First-principles data

MnInAlS4 (Imma); r²SCAN; field gradient Vzz (Mn) 1.88 ×10²¹ V/m²; field gradient's asymmetry (Mn) 0.11; quadrupole coupling size (Mn) 15.0 MHz; highest NQR line (Mn) 4.49 MHz; field gradient Vzz (In) -2.03 ×10²¹ V/m²; field gradient's asymmetry (In) 0.87
Mn2Pd4InSb (R-3m, no. 166); r²SCAN; magnetisation 0.79 T; spin polarisation at Fermi level -18 %
TlFeI3 (Pnma, no. 62); r2SCAN+U+rVV10 (remark: without LO-TO splitting); highest zone-center phonon 188 cm⁻¹
BaGeTeO6 (P-31c, no. 163); r²SCAN; electrons per atom (filled shells, Ba 5p) 5.9; band centre from the valence band top (filled shells, Ba 5p) -9.59 eV; electrons per atom (filled shells, Ge 4s) 0.6; band centre from the valence band top (filled shells, Ge 4s) -6.93 eV; electrons per atom (filled shells, Ge 4p) 0.9; band centre from the valence band top (filled shells, Ge 4p) -3.87 eV
delta-strontium metasilicate, H interstitial defect (H_i); HSE06; transition level above valence band (+1/-1) 4.26 eV; transition level below conduction band (+1/-1) 1.93 eV
CaIrF6 (R-3, no. 148); r²SCAN; Curie temperature 0.92 K; mean field temperature 1.2 K; Curie Weiss temperature 1.2 K; magnon bandwidth 1.3 meV; spin wave stiffness 2.8 meV Å²; exchange stiffness 0.01 pJ/m
LaRu2In2B (P4/mmm); r²SCAN; density of states within about 0.2 eV of the Fermi level 0.333 states/eV per atom
GaAlAsSb (Pmc21, no. 26); PBEsol; lowest optical phonon at the zone centre (negative if imaginary) 45.58 cm⁻¹
Co4Ru3 (I4/mmm, no. 139); r²SCAN (remark: the magnetic order is undecided); largest atomic moment 2.00 μB; magnetisation 0.00 T; size of the spin polarisation at Fermi level 0.00 %; lead of parallel spins over the best other order -3 meV per magnetic atom
MoRu6Ga5 (Immm, no. 71); r²SCAN; absorption of a small sphere in water (400 to 700 nm) 9.4 μm²/μm³; absorption of a small sphere in water (700 to 1350 nm) 5.0 μm²/μm³
La12Co5Ru (C2/m); r2SCAN+rVV10; nearest neighbours (La–Co) 2.74 Å; nearest neighbours (La–Ru) 2.80 Å
HfFeIrGa (F-43m, no. 216), T = 300 K; r²SCAN; frequency below which heat is carried in 100 nm grains (50%) 91 cm-1; frequency below which heat is carried in 100 nm grains (90%) 178 cm-1
hexagonal Fe3Ge; r²SCAN; shear modulus 56 GPa; Young's modulus 147 GPa
BaCuScTe3 (Cmcm); strained cells' stresses (r2SCAN+rVV10); longitudinal modulus, as AMSET was given it 79 GPa
CuFeCrO3 (P-1, no. 2); r2SCAN+U; theoretical least direct gap 1.89 eV
OsGaAl (P3112); HSEsol; theoretical band gap 0.8 eV
BaCa2SbP (P4mm, no. 99), T = 600 K; r2SCAN+rVV10; frequency below which heat is carried in 100 nm grains (50%) 55 cm-1; frequency below which heat is carried in 100 nm grains (90%) 260 cm-1
magnesium silver antimonide (MgAgSb) (I-4c2, no. 120), Ag on the Mg site (AgMg); r2SCAN with HSE06 band edges; transition level above valence band (0/-1) 0.00 eV; transition level below conduction band (0/-1) 0.29 eV
P-3m1 CaO2H2(0001) on Fm-3m K2PdCl6(111); r2SCAN+rVV10 with HSE06 band edges; valence offset (film less substrate) 0.80 eV; conduction offset (film less substrate) 4.81 eV
ScPd7Si2 (I4/mmm, no. 139); r²SCAN; permittivity at 633 nm (ε1) 4.1; permittivity at 633 nm (ε2) 27
K2RuNbO6 (Fm-3m); HSE06; volume 12 Å³ per atom
CuNbO3F (P-1, no. 2); r²SCAN; shear modulus 44.6 GPa; Young's modulus 115 GPa; Poisson ratio 0.30; density 4.95 g/cm³; hydrostatic bulk modulus 67.3 GPa; universal anisotropy index 4.7
GaSbF6 (C2/m, no. 12); r²SCAN; electron mass (along b) 0.62 m_e; electron mass (at 14° from [10−1]) 0.72 m_e; electron mass (at 21° from [101]) 0.86 m_e
beryllium hexaaluminate (BeAl6O10) (P21/c, no. 14); revTPSS; theoretical band gap 5.5 eV